DFT results

AlGeTe3 (space group C2/m, No. 12); rVV10; average electron effective mass 0.08 m0
TiPd8Sb2 (space group Immm, No. 71); DFT (r2SCAN); Drude plasma energy ħΩ_p 2.64 eV; √⟨v_F²⟩ 4.02 ×10⁵ m/s; ρ0λ product 32.3 ×10⁻¹⁶ Ω m²; min. plasma freq. 2.14 eV; ωp,max 3.20 eV; resistivity–mean free path product along the best axis 23.0 ×10⁻¹⁶ Ω m²
Ag6AuSn (space group P-6m2, No. 187); DFT (r2SCAN) (remark: metallic, and in good metals electrons carry most of the heat); K/μ 3.56; vl 3.54 km s⁻¹; transverse acoustic velocity 1.60 km s⁻¹; average acoustic velocity 1.81 km s⁻¹; Debye temp. 205 K; κ_min 0.55 W/m-K
NiSi2 (nickel disilicide) (space group Fm-3m, No. 225), +2% uniaxial strain along [110]; hybrid DFT (HSE06) (remark: without LO-TO splitting); highest optical phonon frequency at Γ 357 cm⁻¹
WNiSi, thin film exposing the (001) face, about 10 Å thick (on the ordered crystal's own axes); hybrid DFT (HSE06); calculated band gap 0.00 eV
Nb5SiB2 (space group I4/mcm), (112) surface; DFT (r2SCAN); work function Φ 3.35 eV
zincite (zinc oxide), H–vacancy complex (H(i)–V(Zn)); DFT (r2SCAN); acceptor level (0/-) above Ev 0.19 eV
LaSc3S4 (space group Pm-3m, No. 221); DFT (PBEsol); V/N 19.4 Å^3/atom
Lu2Fe3Ru (space group P6_3/mmc, No. 194), (0001) surface plane; DFT (r2SCAN); E_surf 2.03 J/m^2
CuCoGeS4 (space group Imma, No. 74); DFT (r2SCAN); vibrational contribution to the free energy at 50 K 47 meV atom⁻¹; vibrational contribution to the free energy at 100 K 45 meV atom⁻¹; vibrational contribution to the free energy at 200 K 34 meV atom⁻¹; vibrational contribution to the free energy at 298 K 13 meV atom⁻¹; vibrational contribution to the free energy at 600 K -90 meV atom⁻¹; vibrational contribution to the free energy at 1000 K -284 meV atom⁻¹
Ba12FeSi3S20 (space group Pm, No. 6); r²SCAN+rVV10; vibrational contribution to the free energy at 50 K 34 meV atom⁻¹; vibrational contribution to the free energy at 100 K 29 meV atom⁻¹; vibrational contribution to the free energy at 200 K 8 meV atom⁻¹; vibrational contribution to the free energy at 298 K -23 meV atom⁻¹; vibrational contribution to the free energy at 600 K -160 meV atom⁻¹; vibrational contribution to the free energy at 1000 K -401 meV atom⁻¹
Ag2GeO2F2 (space group C2/m); DFT (r2SCAN); energy above the hull (EAH) 32 meV atom⁻¹; cohesive energy (E_coh) 3.85 eV per atom; ρ 7.00 g cm⁻³
La3SnO (space group Pm-3m, No. 221); DFT (PBEsol); lowest optical phonon frequency at Γ (imaginary shown as negative) 96.26 cm⁻¹
Mn2AuN (space group R-3m, No. 166), (11-20) surface plane, 8.6 Å film; DFT (PBEsol); total magnetic moment per atom 1.25 μB/atom
VFeNiRh (space group Pmmm, No. 47); DFT (r2SCAN); ΔEf -0.29 eV per atom
ScP2S6 (space group R3, No. 146), at 600 K; r²SCAN+rVV10; median phonon group velocity (heat-carrying modes, minimum-κ direction) 1.8 km s⁻¹; median τph (heat carriers, lowest-κ direction) 9.3 ps
Sr4YTe5 (space group I4/m, No. 87); r²SCAN+rVV10; average Bader volume per Sr atom 20.3 Å3; average Bader volume per Y atom 18.2 Å3; average Bader volume per Te atom 49.8 Å3
Ba4Nb2WO12 (space group R3m), holes; HSE06 + spin-orbit coupling (remark: The holes are so heavy that they may hop rather than move in bands, which the calculation assumes); maximum S²σ/τ at 300 K 21 ×10¹⁰ W/(m K² s); maximum S²σ/τ at 600 K 27 ×10¹⁰ W/(m K² s); maximum S²σ/τ at 900 K 29 ×10¹⁰ W/(m K² s)
BaMgSi (space group P4/nmm, No. 129), free holes; HSE06 + spin-orbit coupling; maximum S²σ/τ at 300 K 3.8 ×10¹⁰ W/(m K² s); maximum S²σ/τ at 600 K 9.2 ×10¹⁰ W/(m K² s); maximum S²σ/τ at 900 K 15 ×10¹⁰ W/(m K² s)
BiSe2 (bismuth diselenide) (space group C2/m, No. 12), Se-site Br, site 4i at 0.35 0 0.39; hybrid DFT (HSE06); donor level (+/0) above Ev 1.03 eV; donor level (+/0) below Ec 0.00 eV
Zr2TaRh (space group P4/mmm, No. 123); DFT (PBEsol); lowest optical phonon frequency at Γ (imaginary shown as negative) 109.0 cm⁻¹
Rb2NiHCl6 (space group C2/m, No. 12); r²SCAN+U+rVV10; calculated band gap 1.04 eV
Y3AlN (space group Pm-3m, No. 221); DFT (r2SCAN); reflectance at a wavelength of 450 nm 61 %; reflectance at a wavelength of 550 nm 55 %; reflectance at a wavelength of 633 nm 56 %; reflectance at a wavelength of 650 nm 57 %
monoclinic lithium stannate; DFT (r2SCAN); fixed-lattice el-ph contribution to dE_g/dT at 300 K -0.80 meV/K; constant-volume zero-point band-gap renormalisation -653 meV; phonon-induced band gap shift at 300 K (fixed lattice, including zero-point motion) -767 meV
Na3PaNp2N6 (space group C2/m, No. 12); r²SCAN shifted to the HSE06 gap; static index of refraction (electronic only) 2.45; electronic contribution to the dielectric constant 5.99; index of refraction at 589 nm 2.66; static electronic birefringence 0.677; double refraction for 589 nm light 0.797; direct-transition absorption onset at α = 1 × 10⁴ cm⁻¹ 2.39 eV
Ac2BiIrO8 (space group P-1, No. 2), at 300 K; DFT (r2SCAN); cubic-to-harmonic force ratio in percent at classical thermal displacements 15; 100 × τ_4ph⁻¹/τ_total⁻¹ for heat-carrying modes 5; percentage of κ_lat carried by phonon coherences 3
Ti9Ga2Al (space group P4/mmm, No. 123); DFT (r2SCAN); slope of ln(magnetic moment) vs. ln(volume) 6.15; B 111 GPa
SnBi8Se (space group I4, No. 79); r²SCAN+rVV10; G 17 GPa; Young's modulus E 46 GPa
C6H16I4N2Pb (space group P2_1/c, No. 14); r²SCAN + spin-orbit coupling; spin splitting ΔEVB 0.00 meV; linear-in-k valence-band spin-splitting parameter 0.00 eV Å; conduction band spin-splitting energy 0.00 meV; conduction-band spin-splitting coefficient α 0.00 eV Å
Li2Ta2O3F6 (space group P3_121, No. 152); DFT (r2SCAN); bulk elastic modulus 48 GPa
C10H8Br2Cl2N2Pd (space group P-1, No. 2), at 2 GPa; PBEsol+DMFT; largest long-lived d-shell local moment in the paramagnetic state 0.024 μ_B; maximum instantaneous local moment of a d shell 0.835 μ_B
Sr2Bi2O2Se3 (space group C2/m, No. 12), at 300 K; DFT (r2SCAN); cubic-to-harmonic force ratio in percent at classical thermal displacements 20; 100 × τ_4ph⁻¹/τ_total⁻¹ for heat-carrying modes 13; percentage of κ_lat carried by phonon coherences 13